Simulation summary

- Pt4La2MgCa3 (space group C222): SCAN+rVV10 unit cell volume (Z = 2) 475.8 Å³
- A-Gd2O3: SevenNet-l3i5+D3(BJ) (machine-learned potential) unit cell volume (Z = 1) 70.72 Å³
- AuKH3 (space group I4/mmm): r2SCAN meta-GGA unit cell volume 289.0 Å³, number of atoms in the cell 20
- t-ZrO2: PET-OMat-S (machine-learned potential) unit cell volume (Z = 2) 69.35 Å³
- SnCdAs2 (space group P-4m2): DFT (PBEsol) unit cell volume (Z = 1) 112.0 Å³
- Pd4RhSc5 (space group P4/mmm): SevenNet-0 (machine-learned potential) unit cell volume 180.2 Å³, number of atoms in the cell 10
- Zn2Be3Cu (space group R-3m): r2SCAN meta-GGA unit cell volume (hexagonal axes, 18 atoms) 187.6 Å³, volume per atom 10.42 Å³
- KP3 (space group I4/mcm): r2SCAN meta-GGA unit cell volume (Z = 4) 496.3 Å³
- TiCl (space group R-3m): r2SCAN+rVV10 unit cell volume (hexagonal axes, Z = 6) 225.1 Å³, volume per atom 18.76 Å³
- Rh2MgYGe2 (space group P-3m1): BEEF-vdW unit cell volume (6 atoms) 107.1 Å³, volume per atom 17.85 Å³
- MnBaAs (space group P212121): DFT (PBE) unit cell volume 317.9 Å³, number of formula units Z 4
- ZnMgSSe (space group Pm): DFT (PBEsol) unit cell volume (8 atoms) 179.8 Å³
- Zn2HgMg2Se5 (space group R3m): DFT (PBEsol) unit cell volume (hexagonal axes) 754.2 Å³, number of formula units Z 3, volume per atom 25.14 Å³
- Ni2PtMo (space group I-4m2): r2SCAN+rVV10 unit cell volume 101.7 Å³, number of atoms in the cell 8
- Ni7CoSi8 (space group P-1): r2SCAN meta-GGA unit cell volume 379.2 Å³, number of atoms in the cell 32
- Co2Rb3CsO5 (space group C2/c): PBE+U unit cell volume (44 atoms) 919.2 Å³